DFT results

vdW-DF-cx predicts that PbTaSe2 (space group #187) has a magnetic moment per formula unit of 0.00 μB.
r²SCAN+rVV10 gives antifluorite potassium telluride a magnetic moment per formula unit of 0.00 μB.
r2SCAN gives Ba2PtAg (space group #164) a magnetic moment per formula unit of 0.00 μB.
PBEsol+SOC gives potassium hexafluorouranate(IV) (K2UF6) (space group #189) (remark: other calculations of this phase find no net moment) a magnetic moment per formula unit of 1.59 μB.